Simulation summary

[r²SCAN+rVV10] Ba4RhBi [R-3m]: unit cell volume (hexagonal axes, 18 atoms) = 752.0 Å³
[SevenNet-0 (machine-learned potential)] BaSr2SnO [P4/mmm, tetragonal]: unit cell volume (5 atoms) = 149.0 Å³
[r2SCAN meta-GGA] CuBe2GaS4 [I-42m, tetragonal]: unit cell volume (Z = 2) = 262.9 Å³
[DFT (PBEsol)] ordered Si0.25Ge0.75O2 [Immm, orthorhombic]: unit cell volume = 216.5 Å³, number of atoms in the cell = 24
[DFT (PBE)] NiAs-type MoN [P63/mmc, hexagonal]: unit cell volume (Z = 2) = 40.93 Å³, volume per atom = 10.23 Å³
[DFT (PBEsol)] Mn3Fe2Co [Pm, monoclinic]: unit cell volume = 63.91 Å³, number of formula units Z = 1
[r²SCAN+D3(BJ)] RuO4 [C2/c, monoclinic]: unit cell volume = 291.0 Å³, number of formula units Z = 4, volume per atom = 14.55 Å³
[HSE06 hybrid DFT] Na2BrI [Imma, orthorhombic]: unit cell volume = 972.6 Å³, number of formula units Z = 8
[r2SCAN meta-GGA] Rb2U3OsO12 [C2/m, monoclinic]: unit cell volume (Z = 2) = 651.6 Å³
[r²SCAN+U] GdTiSbO6 [P312, trigonal]: unit cell volume = 115.2 Å³, number of formula units Z = 1
[r2SCAN meta-GGA] HfAl4C4 [R3m]: unit cell volume (hexagonal axes, 27 atoms) = 315.4 Å³
[DFT (PBEsol)] HfNb2TiSi8 [Amm2, orthorhombic]: unit cell volume (24 atoms) = 356.2 Å³
[MS2] fcc Ag: unit cell volume = 66.88 Å³, number of atoms in the cell = 4
[r2SCAN meta-GGA] BaCu2Zn3 [P6/mmm, hexagonal]: unit cell volume (6 atoms) = 110.9 Å³
[DFT (PBE)] hexagonal NbB2: unit cell volume (Z = 1) = 27.76 Å³
[MACE-MPA-0 (machine-learned potential)] Mn2CoNi [P4/mmm, tetragonal]: unit cell volume (4 atoms) = 49.08 Å³
[rev-vdW-DF2] VPO5 [P4/nmm]: unit cell volume (Z = 2) = 162.4 Å³
[PET-OMat-S (machine-learned potential)] MnRuSi2 [P21, monoclinic]: unit cell volume = 100.2 Å³, number of atoms in the cell = 8
[r²SCAN+U] TiV2O6 [C2/m, monoclinic]: unit cell volume = 191.0 Å³, number of atoms in the cell = 18, volume per atom = 10.61 Å³
[MACE-MPA-0 (machine-learned potential)] NaBTiO4 [I-4, tetragonal]: unit cell volume = 183.9 Å³, number of formula units Z = 2
[WC] BP [P63/mmc]: unit cell volume (Z = 2) = 40.74 Å³
[SevenNet-0 (machine-learned potential)] Ti2CoAl3 [R-3m]: unit cell volume (hexagonal axes, 18 atoms) = 268.4 Å³, volume per atom = 14.91 Å³
[r²SCAN+rVV10] Cd(NO3)(OH)·H2O [Pbca, orthorhombic]: unit cell volume (Z = 8) = 804.0 Å³
[DFT (PBE)] chalcopyrite CdGeAs2: unit cell volume = 419.5 Å³, number of atoms in the cell = 16